Crystal	Space group	Functional	Pressure coefficient of the highest-frequency mode [cm-1/GPa]	Mode Grüneisen parameter of the highest-frequency phonon	Lowest mode Grüneisen parameter γi, excluding modes below 50 cm-1	Bulk modulus of elasticity [GPa]
SrTi(PO4)2	C2/c	DFT-r2SCAN	5.2	0.29	-0.25	67
CuHg2GaS4	I-4	DFT-r2SCAN	7.9	1.63	0.6	70
ordered ZnTe0.25Se0.75	P-43m	r2SCAN+rVV10	6.8	2.09	-1.4	63
Sr2MnMoO6	P21/c	r2SCAN+U	3.5	0.63	-0.08	136